Within DFT-r2SCAN, ScAgAl$_{2}$ (space group No. 123) is found to have an energy of formation of -0.35 eV/atom. Within DFT-r2SCAN, La9Mg5Ni4 (space group P4/mmm) is found to have an energy of formation of -0.17 eV/atom. Within DFT-PBEsol, ordered MgZnSn$_{0.5}$Ge$_{0.5}$O$_{4}$ (space group No. 12) is found to have an energy of formation of -1.99 eV/atom. Within r2SCAN+U, SrCaFe2O5 (space group Pna21) is found to have an energy of formation of -2.44 eV/atom. Within DFT-r2SCAN, Sr$_{6}$Pt$_{2}$In (space group No. 71) is found to have an energy of formation of -0.59 eV/atom. Pb$_{2}$Hg$_{4}$O(NO$_{3}$)$_{6}$ (space group No. 227) was studied in DFT-r2SCAN, where its energy of formation equals -0.52 eV/atom. Within HSEsol, Ga$_{4}$SiTe$_{4}$ (space group No. 82) is found to have an energy of formation of -0.35 eV/atom. Within DFT-r2SCAN, PaAl$_{2}$ (space group No. 191) is found to have an energy of formation of -0.29 eV/atom. Within MS1, LaCu (space group No. 166) (remark: doubtful: it includes the strain energy of another functional's geometry) is found to have an energy of formation of -0.15 eV/atom. Ba$_{2}$In$_{2}$O$_{5}$ (space group No. 121) was studied in SevenNet-l3i5 (machine-learned potential), where its energy of formation equals -2.00 eV/atom. Mo$_{2}$NbTe$_{6}$ (space group No. 12) was studied in rev-vdW-DF2, where its energy of formation equals -0.23 eV/atom. Within DFT-r2SCAN, KSrBiI$_{6}$ (space group No. 149) is found to have an energy of formation of -1.42 eV/atom. Within DFT-r2SCAN, β-HgS (space group No. 216) is found to have an energy of formation of -0.21 eV/atom. Measurements on it find a formation enthalpy of -53.56 kJ/mol, or -0.2776 eV/atom (black, 298 K). Within WC, Mo$_{4}$Rh$_{2}$CoNi (space group No. 25) (1 + 1 superlattice) (remark: doubtful: it includes the strain energy of another functional's geometry) is found to have an energy of formation of -0.11 eV/atom. Within WC, ordered AgAl$_{0.5}$Ga$_{0.5}$S$_{2}$ (space group No. 121) (remark: doubtful: it includes the strain energy of another functional's geometry) is found to have an energy of formation of -0.60 eV/atom. Within DFT-r2SCAN, Ni$_{4}$InSb (space group No. 216) is found to have an energy of formation of 0.06 eV/atom. Within r2SCAN+rVV10, Ni$_{3}$CoTe$_{8}$ (space group No. 12) is found to have an energy of formation of -0.23 eV/atom. Within r2SCAN+rVV10, SbF$_{3}$ (space group No. 40) is found to have an energy of formation of -2.51 eV/atom. Measurements on SbF3 (Ama2) find a formation enthalpy of -216.6 kcal/mol, or -2.348 eV/atom (298 K). Within PET-OMat-S (machine-learned potential), Cs2PbBr4 (space group C2/m) is found to have an energy of formation of -1.58 eV/atom. Mg$_{2}$SnO$_{4}$ (space group No. 74) was studied in r2SCAN+D3(BJ), where its energy of formation equals -2.48 eV/atom. rock-salt ZrC was studied in DFT-PBE, where its energy of formation equals -0.86 eV/atom. In experiments on it, the formation enthalpy is -47 kcal/mol (single crystal, 298.15 K). Cu2As2O7 (space group C2/m) was studied in r2SCAN+U, where its energy of formation equals -1.20 eV/atom. Au$_{2}$AgBi$_{3}$In$_{2}$ (space group No. 21) was studied in optB88-vdW (remark: doubtful: it includes the strain energy of another functional's geometry), where its energy of formation equals 0.08 eV/atom. ScTaIr2 (space group Pm) was studied in r2SCAN+SOC, where its energy of formation equals -0.80 eV/atom. A 2D sheet of GeO (space group No. 31) (1 layer) was studied in DFT (LDA) (remark: doubtful: it includes the strain energy of another functional's geometry), where its energy of formation equals -1.30 eV/atom. PtC2N2H8Cl2 (space group P-1) was studied in r2SCAN+rVV10, where its energy of formation equals -0.41 eV/atom. Within DFT-r2SCAN, La$_{5}$YAu$_{4}$Cd$_{2}$ (space group No. 107) is found to have an energy of formation of -0.69 eV/atom. Fe$_{2}$Ni$_{5}$Zn (space group No. 139) was studied in MACE-MPA-0 (machine-learned potential), where its energy of formation equals -0.10 eV/atom. Within DFT-r2SCAN, Ag$_{2}$CdSiTe$_{3}$S (space group No. 8) is found to have an energy of formation of -0.29 eV/atom. Within DFT (LDA), Ga2Al3N5 (space group R3m) (remark: doubtful: it includes the strain energy of another functional's geometry) is found to have an energy of formation of -1.54 eV/atom. Within DFT-r2SCAN, TmTi$_{2}$Pd$_{9}$ (space group No. 123) is found to have an energy of formation of -0.77 eV/atom. KGaPo$_{2}$ (space group No. 140) was studied in DFT-PBEsol, where its energy of formation equals -0.48 eV/atom.